Simulation summary

| Formula | Space group | Method | Result |
|---|---|---|---|
| CsCaMn2Br8 | P-3 | r2SCAN+U+rVV10 | ρλ figure of merit along the worst transport axis 94.9 ×10⁻¹⁶ Ω m²; spin polarization of the current 100 % |
| Y₃MnGa₁₂ | P4/mmm, #123 | r²SCAN | ρλ figure of merit along the worst transport axis 16.9 ×10⁻¹⁶ Ω m²; spin polarization of the current -9 % |
| Y₃HfRh₄ | P4/mmm, #123 | r²SCAN | ρλ figure of merit along the worst transport axis 18.4 ×10⁻¹⁶ Ω m² |
| CuCoS4 | P2/m | r²SCAN | ρλ figure of merit along the worst transport axis 20.5 ×10⁻¹⁶ Ω m²; spin polarization of the current 54 % |
| YNi5P2 | Immm | r²SCAN | ρλ figure of merit along the worst transport axis 17.1 ×10⁻¹⁶ Ω m²; spin polarization of the current 36 % |
| YNi₂Zn₉ | I4₁/amd, #141 | r²SCAN | ρλ figure of merit along the worst transport axis 19.4 ×10⁻¹⁶ Ω m² |
| CoV2Te6 | C2/m | r2SCAN+rVV10 | ρλ figure of merit along the worst transport axis 88.8 ×10⁻¹⁶ Ω m² |
| MnFeB | Cmcm, #63 | r²SCAN | ρλ figure of merit along the worst transport axis 17.8 ×10⁻¹⁶ Ω m²; spin polarization of the current -1 % |
| SrPt₂Au₃ | P6/mmm, #191 | r²SCAN | ρλ figure of merit along the worst transport axis 18.2 ×10⁻¹⁶ Ω m² |
| ScMnAl | Amm2, #38 | r²SCAN | ρλ figure of merit along the worst transport axis 43.2 ×10⁻¹⁶ Ω m²; spin polarization of the current -3 % |
| Sc4ZrNi2Bi | I4/mcm | r²SCAN | ρλ figure of merit along the worst transport axis 62.8 ×10⁻¹⁶ Ω m²; spin polarization of the current -3 % |
| Fe₂Pd₉Au | P4/mmm, #123 | r²SCAN | ρλ figure of merit along the worst transport axis 17.2 ×10⁻¹⁶ Ω m²; spin polarization of the current 40 % |
| Ba2PdGa2 | C2/m | r²SCAN | ρλ figure of merit along the worst transport axis 50.5 ×10⁻¹⁶ Ω m² |
| Nb₂NiB₂ | Cmmm, #65 | r²SCAN | ρλ figure of merit along the worst transport axis 16.5 ×10⁻¹⁶ Ω m² |
| Ni₂IrPdSi₂ | P4mm, #99 | r²SCAN | ρλ figure of merit along the worst transport axis 19.1 ×10⁻¹⁶ Ω m² |
| La₃Cu₂In₄ | C2/m, #12 | r²SCAN | ρλ figure of merit along the worst transport axis 37.4 ×10⁻¹⁶ Ω m²; spin polarization of the current 21 % |
| Sc₃RhCu₂ | P3̄m1, #164 | r²SCAN | ρλ figure of merit along the worst transport axis 12.8 ×10⁻¹⁶ Ω m² |
| Ca2TiIr3 | P63/mmc | r²SCAN | ρλ figure of merit along the worst transport axis 14.8 ×10⁻¹⁶ Ω m² |
| CaLa2Cu | Cmcm | r²SCAN | ρλ figure of merit along the worst transport axis 32.6 ×10⁻¹⁶ Ω m² |
| SrPtZn | Pnma | r²SCAN | ρλ figure of merit along the worst transport axis 24.1 ×10⁻¹⁶ Ω m² |
| LiCe2Ir4Si3 | P-4m2 | r²SCAN | ρλ figure of merit along the worst transport axis 20.1 ×10⁻¹⁶ Ω m²; spin polarization of the current -43 % |
| UAsTe | P4/nmm, #129 | r2SCAN+rVV10 | ρλ figure of merit along the worst transport axis 195 ×10⁻¹⁶ Ω m²; spin polarization of the current -82 % |
| Ca₂Ni₃IrSn₄ | P4̄m2, #115 | r²SCAN | ρλ figure of merit along the worst transport axis 32.3 ×10⁻¹⁶ Ω m² |
| LaPd₂Au₂Zn | Cmmm, #65 | r²SCAN | ρλ figure of merit along the worst transport axis 25.7 ×10⁻¹⁶ Ω m² |
| Sr2GaGeTe5 | Cmc21 | r2SCAN+rVV10 | ρλ figure of merit along the worst transport axis 443 ×10⁻¹⁶ Ω m² |
| TaNi5Zn4 | P4/mmm | r²SCAN | ρλ figure of merit along the worst transport axis 11.0 ×10⁻¹⁶ Ω m² |
| Y₃Mg₃Rh₂Al | P6̄2m, #189 | r²SCAN | ρλ figure of merit along the worst transport axis 28.4 ×10⁻¹⁶ Ω m² |
| Sr₃Ag₂Sn₃ | Cmcm, #63 | r²SCAN | ρλ figure of merit along the worst transport axis 50.7 ×10⁻¹⁶ Ω m² |
| SrBi | P4/mmm, #123 | r2SCAN+rVV10 | ρλ figure of merit along the worst transport axis 29.1 ×10⁻¹⁶ Ω m² |
| Ti₄Au₃Sn₂ | C2/m, #12 | r²SCAN | ρλ figure of merit along the worst transport axis 102 ×10⁻¹⁶ Ω m² |
| YBi3Ru4O14 | R-3m | r²SCAN | ρλ figure of merit along the worst transport axis 47.6 ×10⁻¹⁶ Ω m²; spin polarization of the current -3 % |
| SrLa₃Y₂Te₆ | C2/m, #12 | r2SCAN+rVV10 | ρλ figure of merit along the worst transport axis 26.4 ×10⁻¹⁶ Ω m² |